We ran r2SCAN+rVV10 on body-centered cubic tantalum(100) on tetragonal magnesium silicon arsenide (110) (remark: this method failed a lab check: work of separation) and found that its work of separation is 3.28 J/m².